DFT results

Calculations on BeCd₂S₃ [P3̄m1, no. 164] with DFT (PBEsol) yield a unit cell volume of 102.7 Å³ and a number of formula units Z of 1.